| Formula | Symmetry | System | Method | Remark | Effective mass of electrons [m₀] |
|---|---|---|---|---|---|
| Pb5S4Se | I4/mmm | - | HISS | - | 0.17 |
| silver palladium gold fluoride AgPd2AuF8 | P-1, no. 2 | - | r²SCAN+rVV10 | - | 18.00 |
| titanium tin sulfide TiSn4S10 | P-3m1, no. 164 | - | r²SCAN+rVV10 | doubtful | 1.08 |
| sodium indium gallium oxide Na4In3GaO8 | R-3m, no. 166 | - | r²SCAN | - | 0.31 |
| Be2CdS2Se | Cmc21 | - | AM05 | - | 0.50 |
| BrKO3 | R3m, no. 160 | - | r²SCAN | - | 0.78 |
| GeSeTe3Zr | Cmc21, no. 36 | - | r²SCAN+rVV10 | - | 0.54 |
| Ba2TmMoO6 | I4/mmm | - | r²SCAN+U | - | 0.90 |
| cesium beryllium arsenide CsBe4As3 | P4/mmm, no. 123 | - | GGA-PBEsol | - | 0.35 |
| As2CsHMoO9 | P21/c, no. 14 | - | r²SCAN | doubtful: two programs disagree under PBEsol | 3.12 |
| B2Cd3O8Pt | C2/m, no. 12 | - | r²SCAN | - | 7.50 |
| C14H12Cl6Si2 | P-1, no. 2 | - | DFT-LDA | doubtful | 2.30 |
| lanthanum cobalt ruthenium oxide La2CoRuO6 | P21/c, no. 14 | - | r²SCAN+U | - | 5.40 |
| Ge8Se7S | P-1 | - | r²SCAN+rVV10 | - | 0.27 |
| MgGe(BO3)2 | R-3 | - | r²SCAN | - | 1.10 |
| cesium tantalum sulfide CsTaS3 | P63mc, no. 186 | - | r²SCAN+rVV10 | - | 1.60 |
| YTiTaO6 | P42nm | - | SOGGA | - | 1.88 |
| indium gallium aluminum phosphide InGaAl5P7 | R3m, no. 160 | +2% biaxial strain in the (0001) plane | r²SCAN | - | 0.35 |
| vanadium indium fluoride VInF3 | Pm-3m, no. 221 | - | rMS-RPBEl | - | 0.43 |
| Cd2Mg6S5Te3 | P3m1, no. 156 | +1% biaxial strain in the (0001) plane | GGA-PBEsol | - | 0.22 |
| C6H13N3O2S | P-1, no. 2 | - | r²SCAN+rVV10 | - | 26.00 |
| AgH2Cl4 | P-1 | - | r²SCAN+rVV10 | - | 7.10 |
| InAsO4 | Pnma | - | r²SCAN | - | 0.34 |
| La6N3S4Cl | Pnma | - | r²SCAN | - | 1.30 |
| gold gallium sulfide AuGa4S7 | Pmn21, no. 31 | - | r²SCAN+rVV10 | - | 3.40 |
| C8H6Te2 | P21/c, no. 14 | - | DFT-LDA | doubtful | 2.18 |
| C13H15N3O2 | P-1, no. 2 | - | r²SCAN+rVV10 | - | 29.00 |
| K5CmMo4O16 | P2/m, no. 10 | - | r²SCAN | - | 3.80 |
| HeO2Si | R-3c, no. 167 | - | r²SCAN | - | 0.84 |
| Cs2LiScAs2 | Ibam | - | r²SCAN+rVV10 | - | 0.66 |
| O5TeTlV | Pna21, no. 33 | - | r²SCAN | - | 9.10 |
| barium molybdenum sulfide BaMoS4 | I41/a, no. 88 | - | r²SCAN | - | 1.21 |